Computed values

## tetragonal Au$_3$Fe [P4/mmm]
r2SCAN results
conventional cell volume: 66.36 Å³
number of atoms in the cell: 4
volume per atom: 16.59 Å³

## rhombohedral Al$_4$Ni$_2$PtTi [R3m]
EAM (force field) results
conventional cell volume (hexagonal axes, 24 atoms): 355.9 Å³
volume per atom: 14.83 Å³

## orthorhombic NiLu [Pnma]
B3LYP results
conventional cell volume (8 atoms): 154.2 Å³

## LiNiO2 [Fd-3m]
PBEsol results
conventional cell volume (Z = 16): 528.9 Å³
volume per atom: 8.264 Å³

## tetragonal SnCs$_2$Br$_4$I$_2$ [I4/mmm]
PBEsol results
conventional cell volume: 682.5 Å³
number of atoms in the cell: 18
volume per atom: 37.92 Å³

## orthorhombic CoMnN [Pnma]
PBEsol results
conventional cell volume (Z = 4): 104.9 Å³

## tetragonal CuLiCl$_2$ [P4/mmm]
optB88-vdW results
conventional cell volume (Z = 1): 67.88 Å³

## Na2CoCl4 [Pnma]
r²SCAN+U results
conventional cell volume: 703.6 Å³
number of atoms in the cell: 28